{"compound": "Cu2SiS3", "space_group": "Cm", "method": "GGA-PBEsol", "unit cell volume [Å³]": 413.9, "number of atoms in the cell": 24}